Calculated properties

BaMgF4 in R-3m by DFT (PBEsol) => unit cell volume (hexagonal axes) 265.4 Å³, number of formula units Z 3
InGa2BP4 in Cm by r2SCAN meta-GGA => volume of the conventional unit cell 306.8 Å³, number of atoms in the cell 16